As2Ba2Sr [#164]; r2SCAN; lowest optical phonon frequency at Γ (imaginary shown as negative): 70.33 cm⁻¹
CaMgZn2Al2 [P-3m1]; PBEsol; lowest optical phonon frequency at Γ (imaginary shown as negative): 74.28 cm⁻¹; phonon-limited in-plane resistivity ρab at 300 K: 15.79 μΩ·cm; phonon-limited resistivity along the c axis at 300 K: 23.20 μΩ·cm; λe-ph: 0.472; electron mean free path λ (300 K): 8.602 nm
Nb11Os [#71], at 6 GPa; MACE-MPA-0 (machine-learned potential); lowest optical phonon frequency at Γ (imaginary shown as negative): 115.8 cm⁻¹
Hf4Fe [I4/m], at 6 GPa; r2SCAN; lowest optical phonon frequency at Γ (imaginary shown as negative): 42.35 cm⁻¹
C5GeSi5Sn [#156]; PBEsol; lowest optical phonon frequency at Γ (imaginary shown as negative): 64.53 cm⁻¹
Z phase (CrNTa); PET-OMat-S (machine-learned potential); lowest optical phonon frequency at Γ (imaginary shown as negative): 102.6 cm⁻¹
ordered Sn0.6Si0.3Ge0.1 [#160]; GFN1-xTB (tight binding); lowest optical phonon frequency at Γ (imaginary shown as negative): 17.85 cm⁻¹
Ga5P2As3 [Imm2]; r2SCAN; lowest optical phonon frequency at Γ (imaginary shown as negative): 70.78 cm⁻¹; direction-averaged lattice contribution to the thermal conductivity at 300 K: 35.41 W/m-K; directionally averaged lattice thermal conductivity at 300 K without isotope scattering: 36.19 W/m-K
Pd2Ti [#139]; AM05; lowest optical phonon frequency at Γ (imaginary shown as negative): 143.8 cm⁻¹
CsF6ScZn [#149]; SevenNet-l3i5 (machine-learned potential); lowest optical phonon frequency at Γ (imaginary shown as negative): 54.47 cm⁻¹
NOP [#9]; PBEsol; lowest optical phonon frequency at Γ (imaginary shown as negative): 209.6 cm⁻¹; direction-averaged lattice contribution to the thermal conductivity at 300 K: 45.65 W/m-K; directionally averaged lattice thermal conductivity at 300 K without isotope scattering: 45.70 W/m-K
Ge2LaNiSn [#107]; PBEsol; lowest optical phonon frequency at Γ (imaginary shown as negative): 84.58 cm⁻¹
SrAg2Se2 [P-3m1]; PBEsol; lowest optical phonon frequency at Γ (imaginary shown as negative): 49.99 cm⁻¹
BaSrScHfO6 [F-43m]; PBEsol; lowest optical phonon frequency at Γ (imaginary shown as negative): -105.8 cm⁻¹
Sn5Si7 [P3m1]; PBEsol; lowest optical phonon frequency at Γ (imaginary shown as negative): 29.70 cm⁻¹
ordered MgS0.5Te0.5 [#156]; PET-MAD-S 1.6 (machine-learned potential); lowest optical phonon frequency at Γ (imaginary shown as negative): 26.79 cm⁻¹